DFT results

Compound & Symmetry & Theory & Result \\
\hline
MoZn9 & R-3m & r2SCAN & cell volume (hexagonal axes) 847.2 Å³; number of atoms in the cell 60 \\
GaAlBi$_{2}$ & #156 & PET-OMAD-S (machine-learned potential) & unit cell volume 127.4 Å³; number of formula units Z 1 \\
Cu$_{2}$GeSSe$_{2}$ & #44 & r2SCAN & cell volume 245.4 Å³; number of atoms in the cell 12; volume per atom 20.45 Å³ \\
YAgHfTe$_{4}$ & #10 & r2SCAN+rVV10 & conventional cell volume 432.5 Å³; number of formula units Z 2 \\
SnSi$_{5}$C$_{6}$ & #21 & LDA & cell volume V 261.8 Å³; number of atoms in the cell 24 \\
rocksalt hafnium carbide & #225 & revPBE & volume of the unit cell (8 atoms) 101.7 Å³ \\
Ba2Rh2Sn & Immm & r2SCAN+rVV10 & unit cell volume 262.7 Å³; number of atoms in the cell 10 \\
Ti8Ru6CuAg & Fmm2 & PET-OMat-S (machine-learned potential) & unit cell volume (Z = 4) 954.5 Å³ \\
Ba4In2Te3Se5 & P1 & r2SCAN & conventional cell volume 485.5 Å³; number of atoms in the cell 14 \\
SrMg$_{2}$Bi$_{2}$ & #164 & PET-MAD-S 1.6 (machine-learned potential) & unit cell volume (5 atoms) 162.1 Å³ \\
CaSmAlO$_{4}$ & #107 & r2SCAN & cell volume V (Z = 2) 160.9 Å³; volume per atom 11.49 Å³ \\
B2 MnNi & - & PBEsol & unit cell volume (Z = 1) 23.62 Å³ \\